r2SCAN+rVV10 predicts that Sr3Cu (Cmcm) has an electric field gradient Vzz at Cu of -2.76 ×10²¹ V/m², an EFG asymmetry parameter η at the Cu site of 0.79, a magnitude of e²qQ/h at the Cu site of 14.7 MHz and a position of the highest-frequency peak in the copper NQR spectrum of 8.07 MHz.
r2SCAN+U+rVV10 gives alpha-VTeO4 (P21/c) an electric field gradient Vzz at V of 8.58 ×10²¹ V/m², an EFG asymmetry parameter η at the V site of 0.15, a magnitude of e²qQ/h at the V site of 10.8 MHz, a position of the highest-frequency peak in the vanadium NQR spectrum of 2.31 MHz, an electric field gradient Vzz at Te of -50.9 ×10²¹ V/m² and an EFG asymmetry parameter η at the Te site of 0.35.
r2SCAN meta-GGA gives TaNbWMn (P4mm) an electric field gradient Vzz at Ta of 1.68 ×10²¹ V/m², an EFG asymmetry parameter η at the Ta site of 0.00, a magnitude of e²qQ/h at the Ta site of 128 MHz, a position of the highest-frequency peak in the tantalum NQR spectrum of 27.5 MHz, an electric field gradient Vzz at Nb of 0.73 ×10²¹ V/m² and an EFG asymmetry parameter η at the Nb site of 0.00.
r2SCAN meta-GGA predicts that Mg4IrBi (C2/c) has an electric field gradient Vzz at Bi of 5.34 ×10²¹ V/m², an EFG asymmetry parameter η at the Bi site of 0.41, a magnitude of e²qQ/h at the Bi site of 54.4 MHz and a position of the highest-frequency peak in the bismuth NQR spectrum of 8.95 MHz.
r2SCAN meta-GGA gives Ru2Ga13 (P-1) an electric field gradient Vzz at Ru of -2.17 ×10²¹ V/m², an EFG asymmetry parameter η at the Ru site of 0.38, a magnitude of e²qQ/h at the Ru site of 24.1 MHz and a position of the highest-frequency peak in the ruthenium NQR spectrum of 7.04 MHz.
r2SCAN+U+rVV10 predicts that CrI2Cl (C2/m) has an electric field gradient Vzz at Cr of 0.41 ×10²¹ V/m², an EFG asymmetry parameter η at the Cr site of 0.37, a magnitude of e²qQ/h at the Cr site of 1.50 MHz, a position of the highest-frequency peak in the chromium NQR spectrum of 0.766 MHz, an electric field gradient Vzz at I of -44.7 ×10²¹ V/m² and an EFG asymmetry parameter η at the I site of 0.25.
r2SCAN meta-GGA predicts that Y2Rh3Ga9 (Cmcm) has an electric field gradient Vzz at Y of 0.70 ×10²¹ V/m² and an EFG asymmetry parameter η at the Y site of 0.33.
r2SCAN meta-GGA predicts that FeCoIr2 (I-4m2) has an electric field gradient Vzz at Fe of -0.79 ×10²¹ V/m², an EFG asymmetry parameter η at the Fe site of 0.00, an electric field gradient Vzz at Co of 2.29 ×10²¹ V/m², an EFG asymmetry parameter η at the Co site of 0.00, a magnitude of e²qQ/h at the Co site of 23.3 MHz and a position of the highest-frequency peak in the cobalt NQR spectrum of 4.99 MHz.
r2SCAN meta-GGA predicts that V6PtGa (Amm2) has an electric field gradient Vzz at Ga of -1.11 ×10²¹ V/m², an EFG asymmetry parameter η at the Ga site of 0.14, a magnitude of e²qQ/h at the Ga site of 4.58 MHz and a position of the highest-frequency peak in the gallium NQR spectrum of 2.30 MHz.
r2SCAN meta-GGA gives TiMnCo2Rh2Al2 (P-4m2) an electric field gradient Vzz at Rh of -3.92 ×10²¹ V/m² and an EFG asymmetry parameter η at the Rh site of 0.67.
r2SCAN meta-GGA gives Ti2Pd2AlSb (I-42d) an electric field gradient Vzz at Ti of -2.11 ×10²¹ V/m², an EFG asymmetry parameter η at the Ti site of 0.94, a magnitude of e²qQ/h at the Ti site of 12.6 MHz, a position of the highest-frequency peak in the titanium NQR spectrum of 2.44 MHz, an electric field gradient Vzz at Al of -0.24 ×10²¹ V/m² and an EFG asymmetry parameter η at the Al site of 0.00.
r2SCAN+U predicts that triple perovskite Ba3CoNb2O9 has an electric field gradient Vzz at Co of 10.0 ×10²¹ V/m², an EFG asymmetry parameter η at the Co site of 0.00, a magnitude of e²qQ/h at the Co site of 102 MHz, a position of the highest-frequency peak in the cobalt NQR spectrum of 21.8 MHz, an electric field gradient Vzz at Nb of 0.79 ×10²¹ V/m² and an EFG asymmetry parameter η at the Nb site of 0.01.